HSE gives hcp Ag (P6₃/mmc) (strained +2.25% in shear between [112̄0] and [0001]) a softest optical mode frequency at q = 0 (negative if unstable) of 68.90 cm⁻¹.